First-principles data

formula; space group; method; result
YIn3N4; Pmmm; DFT (PBEsol); "conventional cell volume 104.2 Å³; number of atoms in the cell 8"
Ba3Ca3P2S4; P-62m; HSEsol; "conventional cell volume 325.6 Å³; number of formula units Z 1"
PbSnMgTe3; Imm2; hybrid DFT (HSE06); "conventional cell volume 373.1 Å³; number of atoms in the cell 12"
NbFe4B2; Cmmm; DFT (r2SCAN); "conventional cell volume 148.0 Å³; number of formula units Z 2; volume per atom 10.57 Å³"
LiHgPu2O8; Cmmm; DFT (r2SCAN); "conventional cell volume 331.9 Å³; number of atoms in the cell 24"
lanthanum borate; R-3c; DFT (r2SCAN); conventional cell volume (hexagonal axes, Z = 6) 419.4 Å³
SnTiF6; Fm-3m; optB86b-vdW; "conventional cell volume 620.5 Å³; number of formula units Z 4; volume per atom 19.39 Å³"
TiV2O4; Fd-3m; DFT (r2SCAN); "conventional cell volume 607.6 Å³; number of atoms in the cell 56"